DFT results

r2SCAN+rVV10 gives TlScGeSe3 (space group P21/m) a germanium 4p occupation number per atom of 2.2, a selenium 4p occupation number per atom of 4.6 and a band center ε_4p − E$_{VBM}$ of occupied Se states of -2.86 eV.
LDA predicts that InSrZn$_{2}$ (space group No. 216) has an E$_{form}$ of -0.10 eV/atom.
r²SCAN gives GaNi$_{12}$Zr$_{3}$ (space group No. 123) a magnetic moment of 0.01 μB/atom.
r²SCAN predicts that Na2ScMoO4 (space group P2/m) has an AFM ordering temperature (T$_{N}$) of 147 K, a mean-field ordering temperature of 570 K, a paramagnetic Curie temperature θ$_{p}$ of -514 K, a spin-wave bandwidth of 112 meV and a fastest spin-wave speed of 54 km s⁻¹.
r2SCAN+rVV10 gives amorphous 89SiO$_{2}$·4.7Al$_{2}$O$_{3}$·6.3SrO (remark: a learned potential made the glass) a high-frequency dielectric constant ε$_{∞}$ of 2.24 and a zero-frequency dielectric constant of 4.78.
r²SCAN gives CsRbCa2Sb2 (space group P4mm) a V/N of 42.7 Å3/atom.
r2SCAN+D3(BJ)-ATM gives AsBiOSr$_{4}$ (space group No. 107) a softest optical mode frequency at q = 0 (negative if unstable) of 62.96 cm-1, a mean high-frequency relative permittivity of 7.350 and a n$_{avg}$ (long-wavelength limit, mean over directions) of 2.711.
Stillinger-Weber (force field) gives Cd$_{2}$STe$_{4}$Zn$_{3}$ (space group No. 160) (remark: without LO-TO splitting) a top zone-centre optical mode of 387 cm-1.